Computed values

rhombohedral FrBiF6 in No. 148 was studied in r2SCAN, where its M_tot per f.u. equals 0.00 Bohr magnetons.
orthorhombic La3AlSi2 in No. 63 was studied in r²SCAN+rVV10, where its M_tot per f.u. equals 0.00 Bohr magnetons.
tetragonal Ti2NbVPt12 in No. 139 was studied in r2SCAN (remark: another spin order may be lower), where its M_tot per f.u. equals 2.28 Bohr magnetons.
Within r²SCAN+rVV10, cubic Rb2ReBr6 in No. 225 is found to have a M_tot per f.u. of 0.00 Bohr magnetons.
TaIr7 in P4/mmm was studied in r2SCAN, where its M_tot per f.u. equals 0.00 Bohr magnetons.
γ′-Fe4C was studied in TPSS, where its M_tot per f.u. equals 8.26 Bohr magnetons.
hexagonal K2MgSn in No. 194 was studied in PBE, where its M_tot per f.u. equals 0.00 Bohr magnetons.
monoclinic Ba3Ni3ReO12 in No. 8 was studied in r²SCAN+U, where its M_tot per f.u. equals 0.00 Bohr magnetons.